Ca-La-Ir-Ga compound CaLaIrGa [Amm2, #38] / HSE06 / min. optical phonon freq. at Γ (imag. as negative) 82.23 1/cm